| formula | space group | case | method | remark | result |
|---|---|---|---|---|---|
| La2Pd2O7 | Fd-3m | - | r²SCAN | - | conduction-band effective mass 1.10 m₀ |
| tetragonal Nb4O5 (101) on top of InSe (0001) [P-6m2] | - | - | r²SCAN+rVV10 | - | shortest interfacial contact distance 2.56 Å; interfacial dipole -1.62 eV |
| NaBiSe2 | C2/c | (22-1) surface | r²SCAN+rVV10 | - | surface formation energy 0.4 J m-2 |
| Mg2TiTa2N6 | C2/m | - | r²SCAN | - | electron effective mass me* along the b direction 0.36 m₀; effective mass mn* for electrons 6° away from [101] 0.48 m₀; effective mass mn* for electrons 6° away from [10−1] 1.7 m₀ |
| B1 chromium nitride | - | - | vdW-DF3-opt2 | - | computed band gap 0.0 eV |
| cubic TiW (110) [bcc (110)] on top of hexagonal Pd2Si (10-10) | - | - | r²SCAN+rVV10 | - | interface separation energy 4.25 J m-2; shortest interfacial contact distance 2.43 Å |
| Ag2ZnGeSe4 | I-4 | electron self-trapping | r²SCAN | no self-trapped carrier was found | polaron stabilization energy 0.00 eV |
| TlCrHfSe4 | P2/m | - | r²SCAN+rVV10 | - | Néel temperature TN 63 K; mean-field critical temperature 127 K; Curie–Weiss θ 58 K; magnon band width 41 meV; spin-wave velocity along the fastest direction 6.0 km s⁻¹; minimum magnon velocity v_min 1.7 km s⁻¹ |
| HfZrS6 | Pm | - | r²SCAN with spin–orbit coupling | - | intrinsic thermopower at 900 K with a scattering rate proportional to the density of states -676 uV/K |
| MnNi6Ge | P4/mmm | - | r²SCAN | - | 3d-projected local density of states at the Fermi level per eV per manganese atom 0.24; 3d-projected local density of states at the Fermi level per eV per nickel atom 0.55; 4s-projected local density of states at the Fermi level per eV per germanium atom 0.047; 4p-projected local density of states at the Fermi level per eV per germanium atom 0.26 |
| Ba2SiP2 | P21/c | - | HSE06 with spin–orbit coupling | - | intrinsic thermopower at 600 K with a scattering rate proportional to the density of states -236 uV/K; intrinsic thermopower at 900 K with a scattering rate proportional to the density of states -234 uV/K |
| Li2YZrF8 | I-4 | - | r²SCAN | - | saturation magnetisation μ_0M_s 0.084 T |
| GaH2Br5 | P1 | - | r²SCAN+rVV10 | - | average volume of gallium atoms by Bader partitioning 13.0 Å3; average volume of hydrogen atoms by Bader partitioning 4.6 Å3; average volume of bromine atoms by Bader partitioning 38.0 Å3 |
| Nb10Ga6N | P-31m | - | r²SCAN | - | cell volume per atom 16 A^3/atom |
| Ag9Si2O8(NO3) | P1 | - | r²SCAN | - | N-site Vzz -1.56 ×10²¹ V/m²; quadrupole asymmetry parameter for nitrogen 0.02; N quadrupolar coupling constant CQ (absolute value) 0.771 MHz; frequency of the uppermost N NQR line 0.583 MHz |
| double perovskite Sr2NiReO6 | - | - | r²SCAN+U | - | unscreened plasma energy of the conduction electrons 1.43 eV; lowest principal unscreened plasma frequency 1.24 eV; position of the lowest plasmon resonance 0.90 eV; width of the transparent region above the plasmon frequency 2.39 eV; percentage of solar radiation absorbed by an opaque slab 82 %; T_vis of a 10 nm film 90 % |